Computed values

| Formula | Symmetry | Case | Method | Remark | Result |
|---|---|---|---|---|---|
| AuIn<sub>2</sub>Sn | Pm, monoclinic | - | HSEsol | doubtful: it relaxed to a cell whose proportions differ from the given one's by over 8% | volume 24.0 Å³ per atom |
| CdSc2S4 | R-3m | - | HSE06+D3 | - | mean electron effective mass 0.88 electron masses |
| GaVO4 | C2/m | Si on V's site | HSE06 | - | transition level above valence band (0/-1) 1.27 eV; transition level below conduction band (0/-1) 2.44 eV |
| CsNa2SbO4 | I-42m | - | r2SCAN+D3(BJ) | - | formation energy -1.75 eV per atom |
| Ac<sub>2</sub>KS<sub>6</sub>U | R3, rhombohedral | - | r2SCAN+rVV10 | - | net magnetic moment 0.10 μB per atom |
| BaYCuS3 | Cmcm | - | r²SCAN | - | energy above hull 0.0 meV/atom; cohesive energy 5.14 eV/atom; density 4.61 g/cm³ |
| Ge<sub>3</sub>Ir<sub>4</sub>VY<sub>2</sub> | P-4m2, tetragonal | - | r²SCAN | - | states at the Fermi level per eV per atom of its element (Y 4d) 0.63; states at the Fermi level per eV per atom of its element (V 3d) 1.04; states at the Fermi level per eV per atom of its element (Ir 5d) 0.38; states at the Fermi level per eV per atom of its element (Ge 4s) 0.039; states at the Fermi level per eV per atom of its element (Ge 4p) 0.33 |
| K2TeBr6 | P4/mnc | - | r2SCAN+rVV10 | - | theoretical least direct gap with spin-orbit coupling 2.27 eV |
| Mn6NiBi2 | P-62m | -3% biaxial strain in the (10-10) plane | TM | - | density of states within about 0.2 eV of the Fermi level 0.460 states/eV per atom; largest spin moment on one atom 3.799 μB |
| In<sub>2</sub>LaMg<sub>3</sub> | Immm, orthorhombic | - | r²SCAN | - | nearest neighbours (In–In) 2.79 Å; nearest neighbours (Mg–In) 2.84 Å; nearest neighbours (La–In) 3.41 Å |
| AsNdOZn | P4/nmm, tetragonal | p-type conduction | HSE06 | - | Seebeck coefficient at 600 K (doping 1e+18 per cm³) 656 μV/K; Seebeck coefficient at 600 K (doping 1e+19 per cm³) 458 μV/K; Seebeck coefficient at 600 K (doping 1e+20 per cm³) 263 μV/K; Seebeck coefficient at 600 K (doping 1e+21 per cm³) 85 μV/K |
| Be3Fe4Si3O12Se | P2 | - | r2SCAN+U | - | electron density of states mass 22 m_e; effective density of conduction states at 300 K 2.6e+21 per cm³; distance to the next conduction band of its spin 0.00 eV; hole mass 30 m_e; hole density of states mass 14 m_e; effective density of valence states at 300 K 1.4e+21 per cm³ |
| CoPt<sub>2</sub>Sc<sub>3</sub> | Cmmm, orthorhombic | - | r²SCAN | - | sizes of spin moments (with spin-orbit coupling, Co) 1.55 μB; net spin moment (with spin-orbit coupling) 0.98 μB per formula unit |
| OsV<sub>5</sub> | Cmmm, orthorhombic | - | MACE-MPA-0 (machine-learned potential) | without LO-TO splitting | highest zone-center phonon frequency 306 cm⁻¹ |
| a-Sr<sub>0.8</sub>La<sub>0.2</sub>O<sub>0.8</sub>N<sub>0.2</sub>/single-layer MoS<sub>2</sub> gate stack | - | - | dielectric-dependent PBE0 | a learned potential made the glass; this method failed its lab check | theoretical insulator gap 2.095 eV |
| As<sub>3</sub>B<sub>4</sub>P | Cm, monoclinic | - | r2SCAN+D3(BJ) | doubtful: it includes the strain energy of another functional's geometry | formation energy -0.19 eV per atom |
| H<sub>3</sub>IrLu | Cmcm, orthorhombic | - | r²SCAN | - | interband ε2 (3 eV) 13; interband ε2 (5 eV) 7.1 |
| C7H6FNS | P-1 | - | r2SCAN+rVV10 | - | mean Bader basin volume (C) 10.0 Å³; mean Bader basin volume (H) 5.0 Å³; mean Bader basin volume (N) 16.1 Å³; mean Bader basin volume (S) 29.5 Å³; mean Bader basin volume (F) 16.2 Å³ |
| Al8N2P4SbAs | Amm2 | -1.5% uniaxial strain along [001] | M11-L | - | theoretical smallest direct gap 0.445 eV |
| Ag<sub>2</sub>BeS<sub>4</sub>Ti | I-42m, tetragonal | - | HSE06 | - | theoretical band gap 1.95 eV |
| Pd<sub>6</sub>SiZn | I4/mmm, tetragonal | - | r²SCAN | - | field gradient Vzz (Zn) -1.78 ×10²¹ V/m²; field gradient's asymmetry (Zn) 0.00; quadrupole coupling size (Zn) 5.25 MHz; highest NQR line (Zn) 1.57 MHz; field gradient Vzz (Si) -0.90 ×10²¹ V/m²; field gradient's asymmetry (Si) 0.00 |
| AsCuLa | P6<sub>3</sub>/mmc, hexagonal | - | r2SCAN+rVV10 | - | volume 21.2 Å³ per atom |
| C<sub>2</sub>PbSi | Pmm2, orthorhombic | - | LAK | - | density of states within about 0.2 eV of the Fermi level 0.297 states/eV per atom |
| hafnium indium carbide (Hf<sub>2</sub>InC) | R-3m, rhombohedral | - | HSE06 | - | lowest optical phonon at the zone centre (negative if imaginary) 83.19 cm⁻¹ |